compound	symmetry	case	functional	remark	result	lab value
KSrPO4 (potassium strontium orthophosphate)	Pnma, no. 62	-	r2SCAN shifted to the HSE06 gap	-	na(589 nm) 1.66; refractive index nb at 589 nm 1.65; refractive index for 589 nm light polarised parallel to the c-axis 1.65	-
langasite-type NbFe3Sr3Si2O14	-	-	r2SCAN+U	-	E_above_hull 13 meV atom⁻¹; ρ_calc 4.33 g cm⁻³	-
Tl3MoF6	R-3m	-	r2SCAN+U	-	modulus of the Mo atomic spin moment with SO coupling 1.75 Bohr magnetons; net μ_spin (SOC) 3.00 μB per formula unit	-
IrFeZr	Imma, no. 74	-	DFT-r2SCAN	-	shear modulus 91 GPa; modulus of elasticity 236 GPa	-
ZrSiS(001)/Ge4As2Te7(0001) interface	-	-	r2SCAN+rVV10	this method failed a lab check: work of separation	interface separation energy 0.351 J/m^2	-
amorphous Nb0.53La0.47Ox	-	-	r2SCAN+rVV10	a learned potential made the glass	harmonic specific heat at 100 K 0.184 J g⁻¹ K⁻¹; harmonic specific heat at 150 K 0.264 J g⁻¹ K⁻¹; harmonic specific heat at 200 K 0.324 J g⁻¹ K⁻¹; harmonic specific heat at 250 K 0.367 J g⁻¹ K⁻¹; harmonic specific heat at room temperature 0.399 J g⁻¹ K⁻¹; harmonic specific heat at 400 K 0.440 J g⁻¹ K⁻¹	-
BaCu2Si3	Cmcm	-	DFT-r2SCAN	-	Cu quadrupolar coupling magnitude 17.8 MHz; highest nuclear quadrupole resonance frequency of copper 9.62 MHz	-
NdPdSn	Pnma	-	DFT-r2SCAN	-	small-sphere absorption in water over the 400–700 nm range 17 μm²/μm³; small-sphere absorption in water over the 700–1350 nm range 7.6 μm²/μm³	-
Ca2Fe2O5 (dicalcium ferrite)	Ima2, no. 46	-	r2SCAN+U	-	E_above_hull 0.0 meV atom⁻¹; ρ_calc 4.04 g cm⁻³	Ca2Fe2O5 (Pnma): density = 4.02 g/cm³ (single crystal, X-ray density, X-ray diffraction)
Ti2Nb6Mo	P-1	-	DFT-r2SCAN	-	mean atoms-in-molecules (AIM) charge on Ti 0.78 e; mean atoms-in-molecules (AIM) charge on Nb -0.17 e; mean atoms-in-molecules (AIM) charge on Mo -0.55 e	-
GaAl2WHf2	C2/m, no. 12	-	DFT-r2SCAN	-	lattice parameter a 9.043 Å; b 5.252 Å; c lattice constant 5.297 Å; ρ_calc 10.66 g cm⁻³; mean nearest-neighbour distance 2.768 Å; angle β between the conventional lattice vectors a and c 124.7 °	-
GaAcLa2N4	Cmcm, no. 63	-	DFT-r2SCAN	-	calculated Eg^dir 1.07 eV; calculated band gap including spin-orbit coupling 0.56 eV	-
ScZr3Rh4	Pmmm	-	DFT-r2SCAN	-	mean atoms-in-molecules (AIM) charge on Sc 1.58 e; mean atoms-in-molecules (AIM) charge on Zr 1.58 e; mean atoms-in-molecules (AIM) charge on Rh -1.58 e	-
Zn3Cu2Y	P6/mmm, no. 191	-	DFT-r2SCAN	-	N(EF) 0.44 per eV per atom	-
NbBa3O6	P1, no. 1	-	HSE06, on the structure from r2SCAN+rVV10	-	ion-clamped dielectric constant 4.22	-
Sn2HfS5Se	P3m1, no. 156	-	optPBE-vdW	-	formation energy per atom -0.89 eV/atom	-
Sn3Ni	P63/m, no. 176	-	TM	-	DOS within ~0.2 eV of EF 0.380 states/eV per atom	-
La6InSn	P4/mmm	-	DFT-r2SCAN	-	μ0M 0.066 T; DOS spin polarization at EF 3 %	-
Sc2AsS	R-3m	-	MS2	doubtful: it includes the strain energy of another functional's geometry	formation energy per atom -1.75 eV/atom	-
Rh3Ni3Hf2	Pmmm, no. 47	-	DFT-r2SCAN	-	modulus of the Ni atomic spin moment with SO coupling 0.52 Bohr magnetons; modulus of the Rh atomic spin moment with SO coupling 0.27 Bohr magnetons; net μ_spin (SOC) 1.87 μB per formula unit	-
TlRb4Br5	I4/m, no. 87	-	r2SCAN+rVV10	-	hydrostatic pressure coefficient of the energy gap -52.0 meV/GPa; calculated volume deformation potential of the band gap aV 0.88 eV; calculated hydrostatic deformation potential of the lowest direct gap (dE/d ln V) 0.87 eV; bulk modulus B 16.9 GPa	-
Ti4MgS8	R-3m, no. 166	-	DFT-r2SCAN	-	ρλ figure of merit along the worst transport axis 38.9 ×10⁻¹⁶ Ω m²; spin polarisation of the current 31 %	-
SnGa4Pd3Sr2	P-4m2, no. 115	-	DFT-r2SCAN	-	single-crystal elastic constant C11 105 GPa; single-crystal elastic constant C12 53.4 GPa; single-crystal elastic constant C13 71.2 GPa; single-crystal elastic constant C33 113 GPa; single-crystal elastic constant C44 30.3 GPa; single-crystal elastic constant C66 16.9 GPa	-
V4MgO9	P4/n, no. 85	-	r2SCAN+U	-	ω_max 1068 cm-1; highest LO phonon frequency at Γ 1066 cm-1; average phonon frequency 405 cm-1; Debye temperature from the first moment of the phonon density of states 778 K; largest phonon band gap 213 cm-1; ZPVE 75.4 meV atom⁻¹	-
AuAgY	Cmcm, no. 63	-	DFT-r2SCAN	-	compression modulus 93 GPa	-
ScBiCl6	C2, no. 5	-	r2SCAN+rVV10	-	energy of exfoliation 10.2 meV/Å²; exfoliation energy 49 meV atom⁻¹; monolayer IP 7.98 eV; electron affinity of an isolated layer 3.86 eV	-
Cs2Rb2BeAsP	R3m	-	DFT-PBEsol	-	lowest optical phonon frequency at Γ (imaginary shown as negative) 33.13 cm-1	-
CuRu2Hf3	P4/mmm, no. 123	-	DFT-r2SCAN	-	ε″ (interband, 3 eV) 12; ε″ (interband, 5 eV) 14	-
Sn3Ag2Ca2	Cmcm, no. 63	-	DFT-r2SCAN	-	ρλ figure of merit along the worst transport axis 45.7 ×10⁻¹⁶ Ω m²	-
GeS(100)/HfS2(0001) interface	-	-	r2SCAN+rVV10	-	interface separation energy 0.33 J/m^2; shortest interfacial contact distance 3.17 Å; interface dipole barrier -0.31 eV	-
Y2Mo3O12	P-421m	O vacancy, site 8f at 0.04 0.81 0.1	r2SCAN with HSE06 band edges	further charges may be stable	E(+2/+1) - E_VBM 3.32 eV; E_CBM - E(+2/+1) 1.70 eV; E(+1/0) - E_VBM 4.01 eV; E_CBM - E(+1/0) 1.01 eV	-
HgCd2O2Cl2	C2/m	-	DFT-r2SCAN	-	E_above_hull 0.0 meV atom⁻¹; atomisation energy per atom 2.67 eV/atom; ρ_calc 6.34 g cm⁻³; ΔHf (incl. SOC) -1.116 eV/atom	-